Crystal  Space group  Functional  M_tot (noncollinear) [μB per formula unit]
AlIn₄Fe₆MnO₁₈  Amm2, orthorhombic  r2SCAN+U+rVV10, by a search for non-collinear orders  0.00
Tc₃FeMnCu₂LaO₁₂  P1, triclinic  r2SCAN+U+rVV10, by a search for non-collinear orders  0.00